compound & space group & method & wavelength of the dip in R(λ) [nm] & dip reflectance [%] \\
\hline
Ta2Pd3Pt4 & C2/m & r²SCAN & 460 & 53 \\
Y2NiAl4Ge2 & I4/mmm & r²SCAN & 560 & 46 \\
CaNiAl5 & P4/mmm & r²SCAN & 460 & 55 \\
ScHfRuRh & P4mm & r²SCAN & 430 & 38 \\
SrAu2In2 & Pnma & r²SCAN & 410 & 45 \\
AgTeCl & C2/m & r2SCAN+rVV10 & 390 & 18 \\
CuHfSnS3 & Pmma & r2SCAN+rVV10 & 610 & 30 \\
Cu3MgTe4 & P-43m & r²SCAN & 510 & 5 \\
Ba2ScZn3Sn4 & P-4m2 & r²SCAN & 460 & 48 \\
InNbS2 & P-6m2 & r²SCAN & 620 & 36 \\
Fe2WAl & P4/mmm & r²SCAN & 420 & 46 \\
ScCuAuZn & F-43m & r²SCAN & 410 & 32 \\
ZrRh4Zn2Si & P4/mmm & r²SCAN & 660 & 48 \\
Sb2Se & C2/m & r2SCAN+rVV10 & 600 & 53 \\
HfZr6Ti2 & P6/mmm & r²SCAN & 390 & 55 \\
RhGeO4 & I41md & r²SCAN & 440 & 19 \\
Mg4Ir7As6 & Im-3m & r²SCAN & 460 & 40 \\
Sr3RhIn3Sn2 & P-62m & r²SCAN & 400 & 47 \\
LaPt3Ga2 & P6/mmm & r²SCAN & 400 & 32 \\
NbGe2 & I4/mmm & r²SCAN & 630 & 52 \\
CaPd2Zn9 & P6/mmm & r²SCAN & 440 & 55 \\
Zr3Ir2AuAl3 & P-62m & r²SCAN & 410 & 47 \\
Mg2NiAg & P4/mmm & r²SCAN & 570 & 55 \\
Zr3Rh2Ag & P4/mmm & r²SCAN & 460 & 30 \\